DFT results

According to r2SCAN, warwickite-type MgScO(BO3) (at T = 600 K) has a median free path (heat carriers) of 8.0 nm, a median speed (heat carriers) of 4.0 km/s and a median lifetime (heat carriers) of 1.8 ps.
At the r2SCAN+rVV10 with HSE06 band edges level, As on Se's site in CuP2Se (Pbca) (in the growth that favours it most) shows a formation energy with Fermi level at valence band top (charge +1) of 1.66 eV, a formation energy with Fermi level at valence band top (charge 0) of 1.06 eV and a formation energy with Fermi level at valence band top (charge -1) of 1.77 eV.
At the r2SCAN+U level, SrMoF5 (C2/c) shows a vibrational free energy (50 K) of 45 meV/atom, a vibrational free energy (100 K) of 41 meV/atom, a vibrational free energy (200 K) of 26 meV/atom, a vibrational free energy (298 K) of 1 meV/atom, a vibrational free energy (600 K) of -116 meV/atom and a vibrational free energy (1000 K) of -330 meV/atom.
According to r2SCAN, ScZr5Al6 (Immm) has a states at the Fermi level per eV per atom of its element (Sc 3d) of 0.88, a states at the Fermi level per eV per atom of its element (Zr 4d) of 1.07 and a states at the Fermi level per eV per atom of its element (Al 3p) of 0.25.
At the GW (G0W0 from r2SCAN) level, NaSi2N3 (Cmc21) shows a calculated least direct gap of 6.64 eV, a quasiparticle weight at valence top of 0.80 and a quasiparticle weight at conduction bottom of 0.84.
According to r2SCAN, Sr2PdPt4Sb3 (P-4m2) has an absorption of a small sphere in water (400 to 700 nm) of 22 μm²/μm³ and an absorption of a small sphere in water (700 to 1350 nm) of 9.0 μm²/μm³.
At the r2SCAN+rVV10 level, Rb3Ce2YTe6 (C2/m) shows a net moment of 0.00 μB per atom.
According to r2SCAN+rVV10, RbTlOsCl6 (C2) has an energy above hull of 95 meV/atom, a cohesive energy of 3.35 eV/atom, a density of 4.24 g/cm³ and a formation energy with spin-orbit coupling of -1.156 eV/atom.
At the r2SCAN+U+rVV10 level, RbTiI3 (C2/m) shows a net moment of 0.00 μB per atom.
At the r2SCAN+rVV10 level, C4H6CuO6 (P21/c) shows a hole mass within layers of 11 m_e, a hole density of states mass of 9.4 m_e, an effective density of valence states at 300 K of 7.2e+20 per cm³, a distance to the next valence band of its spin of 0.00 eV and a distance to the valence top of the other spin of 0.08 eV.
According to r2SCAN, InGaAl3Sb5 (R3m) has an energy of formation of -0.24 eV per atom.
According to r2SCAN, HgCdSeS (R3m) has a density of 6.42 g/cm³, an energy above competing phases of 28 meV/atom and a cohesive energy of 2.26 eV/atom.
At the HSE06 + spin-orbit coupling level, valence-band holes in Hf3Ir5B2 (P4/mbm) shows a highest power factor over relaxation time (300 K) of 0.00018 ×10¹⁰ W/(m K² s).
At the r2SCAN shifted to the HSE06 gap level, Ti6O11(OH)2 (C2/m) shows an onset of direct absorption at 1 per μm of 4.63 eV, a calculated onset above band gap of 0.02 eV, an onset of direct absorption at 10 per μm of 4.67 eV, a direct absorption at 589 nm of 0.00 per μm and an efficiency of an ideal solar cell 0.5 μm thick by direct absorption of 0.0 %.
According to r2SCAN, BaMgAl3 (I-4m2) has a density of 3.195 g/cm³, a mean distance to the nearest neighbour of 2.910 Å, a lattice constant a of 4.626 Å, a lattice constant c of 11.78 Å and a mean distance from the Al site to its first shell of neighbours of 2.795 Å.
At the r2SCAN level, Ga3BN4 (Cm) shows an electrons per atom (filled shells, N 2p) of 4.2 and a band centre from the valence band top (filled shells, N 2p) of -3.38 eV.